Calculated properties

Within PBEsol+DMFT at 600 K with a fixed double counting, paramagnetic, Mn3NTi3 in Fd-3m (double counting: fixed, bands: pbesol, kelvin: 600) is found to have a gap in the paramagnetic DMFT spectral function of 0.0 eV, a DMFT quasiparticle mass enhancement m*/m_b of 1.90, a γ per formula unit (DMFT) of 18.6 mJ/(mol K²), a largest screened local moment along one axis from paramagnetic DMFT of 1.00 μB and a largest instantaneous local magnetic moment along one axis from DMFT of 2.36 μB.